| Compound | Space group | Theory | Result |
|---|---|---|---|
| BaSn2S5 | Pccn | rev-vdW-DF2 | unit cell volume (32 atoms) 811.8 Å³ |
| SrMn₂Si₂ | P4mm, No. 99 | PBE | volume of the conventional unit cell (Z = 1) 114.4 Å³; volume per atom 22.88 Å³ |
| CaBr₂ | Fm3̄m, No. 225 | PW91 | cell volume (Z = 4) 366.9 Å³ |
| Nb₃Co₂₀C₆ | Fm3̄m, No. 225 | PBE | volume of the conventional unit cell (Z = 4) 1141 Å³; volume per atom 9.840 Å³ |
| NbV₃Ni₈ | Immm, No. 71 | r2SCAN+SOC | volume of the conventional unit cell 281.5 Å³; number of atoms in the cell 24 |
| CsNa₂Fe₂F₇ | I4/mmm, No. 139 | PBE+U | volume of the conventional unit cell 366.7 Å³; number of atoms in the cell 24; volume per atom 15.28 Å³ |
| Pb₄SnTe₅ | Immm, No. 71 | r²SCAN | unit cell volume 687.5 Å³; number of formula units Z 2; volume per atom 34.38 Å³ |
| WCo₂B₄ | Immm, No. 71 | r²SCAN | unit cell volume 113.7 Å³; number of formula units Z 2 |
| Mg5IrAu2 | Pbam | r²SCAN | unit cell volume 278.1 Å³; number of atoms in the cell 16; volume per atom 17.38 Å³ |
| CrB-type ScSi | - | PBE | volume of the conventional unit cell (Z = 4) 145.2 Å³ |
| CaCdMn₂Bi₄ | Pmm2, No. 25 | MACE-MPA-0 (machine-learned potential) | cell volume V (8 atoms) 219.3 Å³ |
| RhCo | P-6m2 | PET-OMat-S (machine-learned potential) | volume of the conventional unit cell (Z = 1) 25.42 Å³; volume per atom 12.71 Å³ |